Within vdW-DF3-opt2, AgCuSb (space group P4/nmm) is found to have a conventional cell volume of 112.6 Å³ and a number of formula units Z of 2.
Heusler Ni2HfSn was studied in RPBE, where its conventional cell volume equals 254.7 Å³, its number of atoms in the cell equals 16 and its volume per atom equals 15.92 Å³.
BaCu2Si (space group P6_3/mmc) was studied in DFT (PBEsol), where its conventional cell volume equals 164.9 Å³, its number of formula units Z equals 2 and its volume per atom equals 20.61 Å³.
TaVPt2 (space group Cmmm) was studied in r2SCAN meta-GGA, where its conventional cell volume equals 122.8 Å³ and its number of atoms in the cell equals 8.
Within PET-OMat-S (machine-learned potential), Ge2Sb2SeTe4 (space group Cm) is found to have a conventional cell volume of 568.9 Å³ and a number of formula units Z of 2.
Within DFT (PBEsol), Ga6AsSb5 (space group Cm) is found to have a conventional cell volume of 661.0 Å³ and a number of formula units Z of 2.
Within rigid-ion Morse (force field), BaCu2O2 (space group I4_1/amd) (remark: doubtful: it relaxed to a cell whose proportions differ from the given one's by over 8%) is found to have a conventional cell volume (20 atoms) of 320.9 Å³.
CuPt-ordered InGaSb2 (space group R3m) was studied in RPBE+D3, where its conventional cell volume (hexagonal axes) equals 393.3 Å³ and its number of formula units Z equals 3.